We ran DFT-LDA on Bi₃SSe₂ in P-3m1, trigonal and found that its unit cell volume is 157.4 Å³, its number of atoms in the cell is 6 and its volume per atom is 26.23 Å³.

When Ge₂LaO₈Ta in I-4m2, tetragonal is calculated with revPBE, the unit-cell volume (24 atoms) is 319.4 Å³.

When RuW₂ in Cmcm, orthorhombic is calculated with r²SCAN, the unit cell volume (Z = 4) is 182.8 Å³.

We ran r²SCAN on BaTe2 in C2/c and found that its unit cell volume (Z = 4) is 498.8 Å³.

When SeOF₂ (seleninyl difluoride) in P2₁/m, monoclinic is calculated with PBEsol+D3 (remark: doubtful: it relaxed to a cell whose proportions differ from the given one's by over 8%), the unit cell volume (Z = 2) is 106.8 Å³ and the volume per atom is 13.35 Å³.

We ran r²SCAN on N₆Nb₅Ta₃ in Amm2, orthorhombic and found that its cell volume (28 atoms) is 331.6 Å³.

When AsAu₃BaPb₄Sr in Pmm2, orthorhombic is calculated with r²SCAN, the cell volume is 286.9 Å³ and the number of formula units Z is 1.

We ran r2SCAN+D3(BJ) on Pt₂Se₅TeZr in Cm, monoclinic and found that its unit cell volume is 435.1 Å³ and its number of atoms in the cell is 18.

We ran GGA-PBEsol on C₃NbTa₂ in P-3m1, trigonal and found that its unit cell volume is 65.88 Å³ and its number of formula units Z is 1.

We ran MACE-MPA-0 (machine-learned potential) on Al₂CuPd₆ in Fmmm, orthorhombic and found that its unit cell volume (36 atoms) is 525.8 Å³.

When orthorhombic Sb2Se3 in Pnma is calculated with PET-MAD-S 1.6+D3(BJ) (machine-learned potential), the unit cell volume (Z = 4) is 557.4 Å³ and the volume per atom is 27.87 Å³.

We ran GGA-PBEsol on Ge₄TaZr₅ in P4/m, tetragonal and found that its unit-cell volume is 184.0 Å³ and its number of formula units Z is 1.